First-principles data

At the r2SCAN with HSE06 band edges level, a Tb substitutional on Rb in NbRbO3 (P4mm, #99) (growth conditions most conducive to defect formation) (remark: further charges may be stable) shows a formation energy with Fermi level in mid gap of -2.24 eV. According to r2SCAN with HSE06 band edges, a Zn-on-Ag antisite defect in ZnAgPS4 (Pna2_1, #33) (remark: further charges may be stable) has a zero phonon line (hole capture at charge -1) of 2.36 eV, a relaxation energy (hole capture at charge -1) of 0.72 eV, a mean phonon energy (hole capture at charge -1) of 26 meV, a classical barrier to nonradiative capture (hole capture at charge -1) of 0.92 eV, an emission peak if radiative (hole capture at charge -1) of 1.63 eV and an emission width at 300 K (hole capture at charge -1) of 0.47 eV. At the DFT (r2SCAN) level, IrCoZr2Sb2 (Pm, #6) shows a nearest neighbours (Co–Sb) of 2.61 Å, a nearest neighbours (Zr–Co) of 2.61 Å and a nearest neighbours (Ir–Sb) of 2.70 Å. According to r2SCAN+rVV10, amorphous Zn68Zr21Ga11 oxide (remark: a learned potential made the glass) has a density of 5.433 g/cm³, a Young's modulus of 99.392 GPa, a mean coordination of the cations of 4.672, a mean bond length of 2.014 Å and a formation energy of -2.164 eV/atom. At the DFT (r2SCAN) level, Pd9Ti2Ca (P4/mmm, #123) shows an absorption of a small sphere in water (400 to 700 nm) of 9.9 μm²/μm³ and an absorption of a small sphere in water (700 to 1350 nm) of 2.2 μm²/μm³. According to r2SCAN+rVV10, C11H11IN2O2 (P-1) has a hole mass (at 24° from [01−1]) of 1.3 m_e and a hole mass (at 29° from the normal to the bc plane) of 6.2 m_e. At the MACE-MPA-0 (machine-learned potential) level, Al8CuTiW2 (P312, #149) (remark: without LO-TO splitting) shows a highest zone-center phonon frequency of 320 cm-1. At the DFT (r2SCAN) level, CaGeB2O6 (R-3, #148) shows a rms displacement at 298 K (O, c) of 0.088 Å and a rms displacement at 298 K (O, perpendicular to c) of 0.068 Å.